First-principles data

1. MgZnGe in P63/mmc: r²SCAN+SOC conventional cell volume 111.6 Å³, number of formula units Z 2
2. Ga2CdAsPO7 in R3, No. 146: hybrid DFT (HSE06) conventional cell volume (hexagonal axes) 529.3 Å³, number of atoms in the cell 36
3. Cu5Ca in P6/mmm, No. 191: MACE-MPA-0 (machine-learned potential) conventional cell volume 92.19 Å³, number of atoms in the cell 6
4. Na2InGaS4 in I-4: hybrid DFT (HSE06) conventional cell volume 399.2 Å³, number of atoms in the cell 16
5. AlTlLi2 in Fm-3m, No. 225: r²SCAN+rVV10 conventional cell volume 282.2 Å³, number of formula units Z 4
6. ZrHg4Cl5 in Amm2, No. 38: r²SCAN+rVV10 conventional cell volume 592.0 Å³, number of atoms in the cell 20, volume per atom 29.60 Å³
7. NiPdFeMn in P3m1, No. 156: MACE-MPA-0 (machine-learned potential) conventional cell volume (Z = 1) 49.80 Å³
8. In3Zr2 in P4/m, No. 83: PET-OMat-S (machine-learned potential) conventional cell volume (10 atoms) 224.5 Å³, volume per atom 22.45 Å³
9. Pt5PdTa4 in Amm2, No. 38: DFT (PBEsol) conventional cell volume (20 atoms) 314.1 Å³
10. CdCs2Ge3Se8 in P2_12_12_1, No. 19: DFT (r2SCAN) conventional cell volume (Z = 4) 1854 Å³
11. IrMnCl6 in C2, No. 5: r²SCAN+U+rVV10 conventional cell volume (16 atoms) 366.2 Å³
12. Mo3V2Ge2Si in Ibam, No. 72: DFT (PBE) conventional cell volume 463.4 Å³, number of atoms in the cell 32
13. Sc6Mg2O in Fm-3m, No. 225: DFT (PBEsol) conventional cell volume (36 atoms) 729.8 Å³
14. ZrCe2O6 in P-3m1, No. 164: CHGNet 0.3.0+D3(BJ) (machine-learned potential) conventional cell volume 113.7 Å³, number of formula units Z 1
15. Sn2BeMgP2As2 in P1, No. 1: DFT (PBEsol) conventional cell volume (8 atoms) 185.9 Å³
16. ordered InSb0.25P0.75 in P-43m, No. 215: DFT (r2SCAN) conventional cell volume (8 atoms) 223.4 Å³, volume per atom 27.93 Å³
17. AlNa2H5 in P4/mmm, No. 123: DFT (r2SCAN) conventional cell volume (Z = 1) 95.40 Å³
18. AlCo2Mn in P4_2/mmc, No. 131: PET-OMat-S (machine-learned potential) conventional cell volume 184.6 Å³, number of atoms in the cell 16
19. Hf3Se3S2Te in P1, No. 1: r²SCAN+rVV10 conventional cell volume (Z = 1) 230.9 Å³
20. boron nitride in P-6m2, No. 187: rev-vdW-DF2 conventional cell volume 35.65 Å³, number of atoms in the cell 4, volume per atom 8.913 Å³
21. SrOs2O6 in P-31m: DFT (LDA) conventional cell volume (9 atoms) 119.8 Å³
22. CoRu in R-3m, No. 166: PET-OMat-S (machine-learned potential) conventional cell volume (hexagonal axes, 6 atoms) 74.51 Å³
23. HfAl2ZnN4 in I-42m, No. 121: PET-MAD-S 1.6 (machine-learned potential) conventional cell volume 189.1 Å³, number of formula units Z 2
24. Pd2NiTe6 in C2/m: DFT (PBEsol) conventional cell volume 451.7 Å³, number of formula units Z 2
25. bismuth indate in Pnma, No. 62: hybrid DFT (HSE06) conventional cell volume 273.4 Å³, number of atoms in the cell 20
26. sodium bismuth sulfide in R-3m, No. 166: PBE+D3(BJ) conventional cell volume (hexagonal axes, 12 atoms) 277.9 Å³, volume per atom 23.15 Å³
27. AgHg2RhMg4 in R-3m, No. 166: DFT (r2SCAN) conventional cell volume (hexagonal axes) 430.7 Å³, number of formula units Z 3
28. TaVNi12In2 in I4/mmm: DFT (PBEsol) conventional cell volume 380.2 Å³, number of atoms in the cell 32
29. GeS2 in P42/mnm: PET-OMAD-S (machine-learned potential) conventional cell volume (6 atoms) 117.6 Å³
30. Pd3AgTe6 in R3, No. 146: r²SCAN+rVV10 conventional cell volume (hexagonal axes, Z = 3) 753.3 Å³, volume per atom 25.11 Å³
31. Ru3Mo2 in R-3m, No. 166: SevenNet-0 (machine-learned potential) conventional cell volume (hexagonal axes, Z = 3) 221.8 Å³
32. ScY3Sb2 in Ibam, No. 72: r²SCAN+rVV10 conventional cell volume (Z = 4) 642.0 Å³